DFT results

(1 1 0)-oriented Mo2RhNi surface in Pmmm, #47, film 4.4 angstroms in thickness
functional: DFT (LDA)
density of states within about 0.2 eV of the Fermi level: 1.055 states/eV per atom

SnGeSi in I-4m2, #119, C incorporated on the Ge sublattice, 10% C substitution
functional: DFT (PBEsol)
calculated gap between filled and empty levels: 0.070 eV

Ti6CrOsRu4 in Immm, #71
functional: DFT (r2SCAN)
density of states within about 0.4 eV of the Fermi level: 0.457 states/eV per atom
spin polarisation near the Fermi level: -52.10 %
largest spin moment on one atom: 2.122 μB

orthorhombic GeS in Pnma, #62, Ni incorporated on the Ge sublattice, in the growth limit that most favours this defect
functional: r2SCAN+rVV10 with HSE06 band edges
remark: further charges may be stable
formation energy with Fermi level in mid gap: 1.16 eV

(1 0 0)-oriented Sr4Sb2Te surface in I-42d, #122
functional: the study of adsorption in HSE06 (starting from r2SCAN's structures)
remark: at this coverage
adsorption energy of H by HSE06: 0.86 eV

Cs2La2HfS6 in C2/m, #12
functional: r2SCAN+rVV10
mean electron effective mass: 0.83 m_e

LaRuSi in P4/nmm, #129
functional: DFT (r2SCAN)
highest phonon energy: 45 meV

SrNiSn3 in I4mm, #107
functional: DFT (r2SCAN)
plasma energy (a): 4.5 eV
plasma energy (c): 3.8 eV

Mg2HgTe3 in Cc, #9
functional: HSE06+SOC
undoped Seebeck coefficient (best conducting, 900 K): -621 μV/K
undoped Seebeck coefficient (second, 900 K): -585 μV/K
undoped Seebeck coefficient (third, 900 K): -627 μV/K

monoclinic HfO2, In–Cu defect pair (In(Hf)–Cu(i))
functional: hybrid DFT (HSE06)
remark: the host may rearrange around In_Hf–Cu_i(-3); some electrons of In_Hf–Cu_i(-3) may be the host's own; a lower state of In_Hf–Cu_i(-3) may be missing
binding energy (positive if they attract) (In_Hf(-1) + Cu_i(-1) + e⁻ → In_Hf–Cu_i(-3)): 0.49 eV

HfMo2O8 in P-31c, interstitial H
functional: DD-RSH-CAM
remark: further charges may be stable
transition level above valence band (+1/0): 4.54 eV
transition level below conduction band (+1/0): 1.70 eV

ordered Cd0.8Zn0.2Se in R3m, #160, n-type carriers
functional: r2SCAN+SOC
Seebeck coefficient at 300 K (doping 1e+18 per cm³): -209 μV/K
Seebeck coefficient at 300 K (doping 1e+19 per cm³): -70 μV/K

Ti2NbW3N6 in R3, #146
functional: DFT (PBEsol)
lowest optical phonon at the zone centre (negative if imaginary): 141.4 cm⁻¹
resistivity from phonons at 300 K (in the basal plane): 15.35 μΩ cm
resistivity from phonons at 300 K (along c): 33.18 μΩ cm
electron-phonon coupling constant λ: 0.428
electrons' mean free path at 300 K: 7.155 nm

BaCa2Al in P4/mmm, #123
functional: DFT (r2SCAN)
unscreened plasma energy of free electrons: 3.27 eV
least unscreened plasma energy over polarisations: 1.12 eV
lowest plasmon: 8.80 eV
plasmonic quality −ε1/ε2 at 633 nm: 0.49
sunlight absorbed by an opaque piece: 41 %
daylight through a 10 nm film: 42 %

Fe3Pt2 in P4/mmm, #123
functional: DFT (r2SCAN)
electrons per atom (filled shells, Fe 3d): 6.6
band centre from the Fermi level (filled shells, Fe 3d): -3.15 eV
electrons per atom (filled shells, Pt 5d): 9.0
band centre from the Fermi level (filled shells, Pt 5d): -3.84 eV

ordered MgSe0.75S0.25 in R3m, #160, n-type carriers
functional: HSE06+SOC
highest power factor over relaxation time (with a coefficient of at least 100 microvolt per K, 600 K): 5.3 ×10¹⁰ W/(m K² s)
highest power factor over relaxation time (with a coefficient of at least 100 microvolt per K, 900 K): 11 ×10¹⁰ W/(m K² s)

Cs2Mg3H8 in C2/m
functional: DFT (r2SCAN)
field gradient Vzz (Cs): -14.3 ×10²¹ V/m²
field gradient's asymmetry (Cs): 0.45
quadrupole coupling size (Cs): 1.18 MHz
highest NQR line (Cs): 0.248 MHz

K2Co3S4 in Fddd, #70
functional: DFT (r2SCAN)
quadrupole coupling size (S): 7.15 MHz
highest NQR line (S): 3.59 MHz

(10-14)-oriented PbNi(BO3)2 surface in R-3, #148
functional: r2SCAN+U+rVV10
surface semilocal electron affinity: 5.62 eV
surface semilocal ionisation energy: 7.56 eV

B27 FeB
functional: DFT (r2SCAN)
vibrational free energy (50 K): 77 meV/atom
vibrational free energy (100 K): 76 meV/atom
vibrational free energy (200 K): 71 meV/atom
vibrational free energy (298 K): 58 meV/atom
vibrational free energy (600 K): -13 meV/atom
vibrational free energy (1000 K): -162 meV/atom

HSbS2 in C2/m, #12
functional: DFT (LDA)
volume: 19.3 Å³/atom

YCuGa5 in P4/mmm, #123
functional: DFT (r2SCAN)
electrons per atom (filled shells, Ga 4p): 2.0
band centre from the Fermi level (filled shells, Ga 4p): -3.73 eV

Ca2ZnWN4 in Pmn2_1, #31, free holes
functional: HSE06+SOC
Seebeck coefficient at 900 K (doping 1e+18 per cm³): 861 μV/K
Seebeck coefficient at 900 K (doping 1e+19 per cm³): 662 μV/K
Seebeck coefficient at 900 K (doping 1e+20 per cm³): 464 μV/K
Seebeck coefficient at 900 K (doping 1e+21 per cm³): 267 μV/K

Y2MoAl3 in R-3m, #166
functional: AM05
volume: 19.6 Å³/atom